DFT results

SrLaTe$_{2}$ [P$\bar{3}$m1] was studied in r2SCAN+rVV10, where its conventional cell volume (12 atoms) equals 422.4 Å³. HfZr2Ge [P42/n] was studied in PBEsol, where its conventional cell volume equals 644.2 Å³ and its number of formula units Z equals 8. Within LDA, Sc$_{2}$Sb$_{2}$S$_{3}$Te$_{3}$ [Cm] is found to have a conventional cell volume of 514.7 Å³ and a number of formula units Z of 2. Within MACE-MPA-0 (machine-learned potential), TiNi$_{6}$P [P4/mmm] is found to have a conventional cell volume of 89.67 Å³ and a number of formula units Z of 1. Within MACE-MPA-0 (machine-learned potential), Mn$_{4}$GaAlB$_{4}$ [Cmmm] is found to have a conventional cell volume of 183.1 Å³, a number of atoms in the cell of 20 and a volume per atom of 9.154 Å³. Within r2SCAN+U+rVV10, CdInVCl6 [C2] is found to have a conventional cell volume of 488.5 Å³ and a number of formula units Z of 2. Within PBE, Li$_{2}$H$_{2}$PCl [Pm] is found to have a conventional cell volume of 89.32 Å³ and a number of formula units Z of 1. Within r²SCAN, Nb4InC2As [P-6m2] is found to have a conventional cell volume of 121.1 Å³, a number of atoms in the cell of 8 and a volume per atom of 15.14 Å³. chalcopyrite CuGaTe$_{2}$ was studied in SOGGA, where its conventional cell volume (16 atoms) equals 423.1 Å³ and its volume per atom equals 26.44 Å³. GaAl$_{2}$PSb$_{2}$ [Cm] was studied in MACE-MPA-0+D3(BJ) (machine-learned potential), where its conventional cell volume equals 303.8 Å³ and its number of atoms in the cell equals 12. rock-salt CaTe [Fm$\bar{3}$m] was studied in PBEsol, where its conventional cell volume (8 atoms) equals 249.3 Å³. MgAgInSi [Cm] was studied in MACE-MPA-0 (machine-learned potential), where its conventional cell volume equals 168.5 Å³ and its number of formula units Z equals 2. wurtzite CdS was studied in PBEsol, where its conventional cell volume (4 atoms) equals 99.28 Å³. Ti$_{4}$NiBi$_{2}$ [I4/mcm] was studied in PBE, where its conventional cell volume equals 548.0 Å³, its number of formula units Z equals 4 and its volume per atom equals 19.57 Å³. Within r2SCAN+rVV10, LaNiI [P$\bar{3}$m1] is found to have a conventional cell volume (6 atoms) of 176.1 Å³ and a volume per atom of 29.35 Å³. B$_{6}$PAs$_{3}$Sb$_{2}$ [P3m1] was studied in PET-OMat-S (machine-learned potential), where its conventional cell volume equals 180.7 Å³, its number of atoms in the cell equals 12 and its volume per atom equals 15.06 Å³. CaNiSi [Pnma] was studied in r²SCAN, where its conventional cell volume equals 203.3 Å³ and its number of formula units Z equals 4. Within r²SCAN, MgPdPtAg [F$\bar{4}$3m] is found to have a conventional cell volume (Z = 4) of 253.9 Å³ and a volume per atom of 15.87 Å³. L12 FePt$_{3}$ [Pm$\bar{3}$m] was studied in PBEsol (remark: not the ground state), where its conventional cell volume (Z = 1) equals 57.34 Å³. Ca$_{2}$SiGeO$_{6}$ [Fm$\bar{3}$m] was studied in PBEsol, where its conventional cell volume (40 atoms) equals 390.0 Å³. Cs2AgYCl6 [Fm-3m] was studied in PBE, where its conventional cell volume (40 atoms) equals 1281 Å³. Within r²SCAN, CoPd$_{4}$Ni$_{2}$Au [P4mm] is found to have a conventional cell volume of 110.4 Å³, a number of formula units Z of 1 and a volume per atom of 13.80 Å³. KRb3Ge2I8 [Amm2] was studied in PBEsol (remark: doubtful: it relaxed to a cell whose proportions differ from the given one's by over 8%), where its conventional cell volume equals 1208 Å³ and its number of formula units Z equals 2. K$_{2}$BaNi$_{3}$O$_{6}$ [P$\bar{1}$] was studied in r2SCAN+U, where its conventional cell volume equals 369.1 Å³ and its number of formula units Z equals 2. Within r2SCAN+rVV10, CsInBr4 [Ama2] is found to have a conventional cell volume of 895.9 Å³, a number of atoms in the cell of 24 and a volume per atom of 37.33 Å³. Within PBEsol, SrPdS$_{2}$O [Cmcm] is found to have a conventional cell volume of 361.4 Å³, a number of formula units Z of 4 and a volume per atom of 18.07 Å³. MnPbSeTe [P4mm] was studied in rVV10 (remark: not the ground state), where its conventional cell volume equals 118.2 Å³, its number of atoms in the cell equals 4 and its volume per atom equals 29.55 Å³. Within SevenNet-0 (machine-learned potential), TiMoC2 [R3m] is found to have a conventional cell volume (hexagonal axes, 12 atoms) of 125.5 Å³. ZrCoSi [P4/nmm] was studied in PBEsol, where its conventional cell volume (6 atoms) equals 87.78 Å³ and its volume per atom equals 14.63 Å³. Within PBEsol, FeGa2Te4 [P-42m] is found to have a conventional cell volume of 203.5 Å³ and a number of formula units Z of 1. HfSnSSe3 [Cm] was studied in r2SCAN+rVV10, where its conventional cell volume equals 304.2 Å³, its number of formula units Z equals 2 and its volume per atom equals 25.35 Å³. ZrWSn$_{2}$S$_{8}$ [C2/m] was studied in r2SCAN+D3(BJ)-ATM+SOC, where its conventional cell volume (24 atoms) equals 551.9 Å³.